Simulation summary

DFT (PBE) predicts that Ga2N3Sc (P3m1, #156) has a unit-cell volume (6 atoms) of 76.29 Å³ and a volume per atom of 12.71 Å³.
r2SCAN meta-GGA gives skutterudite Co2Ge3S3 a unit-cell volume (hexagonal axes) of 1536 Å³ and a number of atoms in the cell of 96.
r²SCAN+rVV10 predicts that GaSe (gallium monoselenide) (Pnnm, #58) has a unit-cell volume (Z = 4) of 190.1 Å³ and a volume per atom of 23.76 Å³.
r2SCAN meta-GGA gives CaK2O10P2W (C2, #5) a unit-cell volume (Z = 8) of 1985 Å³ and a volume per atom of 15.51 Å³.
Stillinger-Weber (force field) predicts that Cd2HgZnS4 (Cm) has a unit-cell volume of 377.1 Å³ and a number of formula units Z of 2.
SevenNet-0 (machine-learned potential) gives CdSeSnTe (Ima2, #46) a unit-cell volume of 476.0 Å³, a number of formula units Z of 4 and a volume per atom of 29.75 Å³.
BLYP gives Li2S2ScSe2Y (P2/m, #10) a unit-cell volume (Z = 1) of 174.5 Å³.
DFT (PBEsol) gives AgBaIn2Ir (I4mm, #107) a unit-cell volume of 244.2 Å³, a number of atoms in the cell of 10 and a volume per atom of 24.42 Å³.
r2SCAN meta-GGA gives Cu3ScZn6 (P2_1/c, #14) a unit-cell volume of 287.2 Å³ and a number of formula units Z of 2.
r²SCAN+rVV10 gives MoN2Zn (P6_3mc, #186) a unit-cell volume (Z = 2) of 83.36 Å³ and a volume per atom of 10.42 Å³.
LAK gives Co (cobalt metal) (Fm-3m, #225) a unit-cell volume of 46.26 Å³ and a number of atoms in the cell of 4.
DFT (PBEsol) predicts that Ga5Al3Bi8 (Amm2) has a unit-cell volume of 1018 Å³ and a number of atoms in the cell of 32.
r2SCAN meta-GGA predicts that CuO5V2 (P1, #1) has a unit-cell volume of 179.7 Å³ and a number of atoms in the cell of 16.
HSE06 hybrid DFT gives Ba16GeHf3O48Ti12 (I4mm, #107) a unit-cell volume (160 atoms) of 2090 Å³.
r2SCAN meta-GGA predicts that CaPd3Si2 (C2/m, #12) has a unit-cell volume (36 atoms) of 604.4 Å³.
r2SCAN meta-GGA gives Cu2Ge2Li3 (R-3m, #166) a unit-cell volume (hexagonal axes, 21 atoms) of 282.9 Å³ and a volume per atom of 13.47 Å³.